crystal, space group, theory, remark, result
caesium orthovanadate, No. 121, PET-MAD-S 1.6 (machine-learned potential), -, unit cell volume (16 atoms) 410.7 Å³
MoRuAl, P-6m2, OFR2, -, unit cell volume 43.24 Å³; number of atoms in the cell 3
silicon monophosphide, No. 164, r2SCAN+D4, -, unit cell volume (Z = 2) 82.63 Å³
NbAu₄, No. 139, DFT-PBEsol, -, unit cell volume 170.1 Å³; number of atoms in the cell 10
CsYMn₂O₆, No. 187, DFT-PBE, -, unit cell volume 132.4 Å³; number of formula units Z 1; volume per atom 13.24 Å³
FePtGa, No. 194, DFT-r2SCAN, -, unit cell volume 85.68 Å³; number of formula units Z 2; volume per atom 14.28 Å³
SnGeSb₈Te₁₄, No. 10, rev-vdW-DF2, -, unit cell volume 768.1 Å³; number of formula units Z 1
tetragonal BaC2, I4/mmm, rSCAN, -, unit cell volume 138.1 Å³; number of formula units Z 2
AgAl₂O₃Br, No. 8, HSE12, -, unit cell volume 213.4 Å³; number of formula units Z 2
TaMo₁₀, No. 12, DFT-r2SCAN, -, unit cell volume 348.1 Å³; number of formula units Z 2; volume per atom 15.82 Å³
barium cyanate, No. 167, r2SCAN+rVV10, -, unit cell volume (hexagonal axes) 1731 Å³; number of formula units Z 18
HfVCN, No. 123, PET-OMat-S (machine-learned potential), -, unit cell volume (Z = 1) 43.11 Å³
CaTaB₄, No. 191, DFT-r2SCAN, -, unit cell volume (6 atoms) 62.16 Å³
Sr₃Mg₂Ag₂As₄, No. 164, PET-OMat-S+D3(BJ) (machine-learned potential), -, unit cell volume (Z = 1) 268.8 Å³; volume per atom 24.44 Å³
Co₇Al, No. 225, DFT-PBEsol, -, unit cell volume 339.0 Å³; number of atoms in the cell 32
CeNpN3, Pnma, DFT-r2SCAN, -, unit cell volume 291.2 Å³; number of atoms in the cell 20
RuAsTe, P21, PET-OMat-S (machine-learned potential), -, unit cell volume 242.6 Å³; number of atoms in the cell 12
Sc₂HfIn₃, No. 123, DFT-PBEsol, -, unit cell volume 127.4 Å³; number of formula units Z 1; volume per atom 21.23 Å³
V₃GaN, No. 63, DFT-r2SCAN, -, unit cell volume (20 atoms) 235.0 Å³
Sr₂GeTe₄, No. 11, DFT-r2SCAN, -, unit cell volume 500.4 Å³; number of atoms in the cell 14
Ge5SSeTe3, Cm, r2SCAN+SOC, -, unit cell volume 519.7 Å³; number of atoms in the cell 20
Al₆P₅As, No. 115, SOGGA11, -, unit cell volume (Z = 1) 249.2 Å³
CoPd₃Se₆, No. 148, r2SCAN+rVV10, -, "unit cell volume (hexagonal axes, 30 atoms) 577.4 Å³; volume per atom 19.25 Å³"
La₂CeYTi₂O₁₀, No. 6, DFT-r2SCAN, -, unit cell volume 236.8 Å³; number of atoms in the cell 16
post-perovskite calcium ruthenium trioxide, -, DFT-r2SCAN, -, unit cell volume 222.6 Å³; number of atoms in the cell 20
Li₃FeCr₃O₈, No. 12, r2SCAN+U, -, unit cell volume (30 atoms) 282.6 Å³; volume per atom 9.420 Å³
Mg₂Pd₃Ga, No. 164, DFT-HSE06, -, unit cell volume 91.53 Å³; number of atoms in the cell 6; volume per atom 15.25 Å³
RbSb₂O₃I, No. 160, DFT-r2SCAN, -, unit cell volume (hexagonal axes) 562.4 Å³; number of formula units Z 3
Co₃Ni₅, No. 123, EAM (force field), -, unit cell volume 87.94 Å³; number of atoms in the cell 8
InGa3Sb4, Amm2, DFT-PBE, -, unit cell volume 506.0 Å³; number of formula units Z 2
Mn₂Pd₃, No. 139, DFT-r2SCAN, -, unit cell volume 148.0 Å³; number of atoms in the cell 10
ordered UMo₀.₅W₀.₅B₄, No. 38, DFT (LDA), doubtful, unit cell volume (24 atoms) 241.1 Å³